{"compound": "hcp Al", "method": "EAM (force field)", "conventional cell volume (2 atoms) [Å³]": 33.97}
{"compound": "Ag₂GeMgS₄", "space_group": "No. 82", "method": "DFT-r2SCAN", "conventional cell volume [Å³]": 357.9, "number of atoms in the cell": 16}
{"compound": "W2Ni", "space_group": "I4/mmm", "method": "DFT-PBEsol", "conventional cell volume (Z = 2) [Å³]": 84.78}
{"compound": "PtZr", "space_group": "No. 51", "method": "DFT-r2SCAN", "conventional cell volume [Å³]": 72.78, "number of atoms in the cell": 4}
{"compound": "cubic AlF₃", "method": "DFT-r2SCAN", "conventional cell volume [Å³]": 46.48, "number of formula units Z": 1}
{"compound": "Ge₃Hf₃Ti₂", "space_group": "No. 193", "method": "DFT-PBEsol", "conventional cell volume (Z = 2) [Å³]": 275.0}
{"compound": "GaAl4N2As3", "space_group": "I-4m2", "method": "DFT-HSE06", "conventional cell volume (Z = 2) [Å³]": 336.5}
{"compound": "Tl2SrSnTe4", "space_group": "I-42m", "method": "rev-vdW-DF2", "conventional cell volume [Å³]": 555.8, "number of formula units Z": 2}